formula, symmetry, case, theory, result
vanadium antimonate, Pnna, -, r2SCAN meta-GGA, Bader volume averaged over V sites 6.5 Å³; Bader volume averaged over Sb sites 17.7 Å³; Bader volume averaged over O sites 12.7 Å³
SnWS2Se2, Pm, at a pressure of 4 GPa, r2SCAN+rVV10, electronic DOS in a window of about ±0.2 eV centered on the Fermi energy 0.231 states/eV per atom
palladium ditelluride, Cmc21, -, r2SCAN+rVV10, ρλ along the worst axis 24.7 ×10⁻¹⁶ Ω m²
barium yttrium silver telluride BaYAgTe3, Cmcm, conduction electrons, HSE06+SOC, max. power factor/τ (T = 300 K) 3.8 ×10¹⁰ W/(m K² s); max. power factor/τ (T = 600 K) 11 ×10¹⁰ W/(m K² s); max. power factor/τ (T = 900 K) 19 ×10¹⁰ W/(m K² s)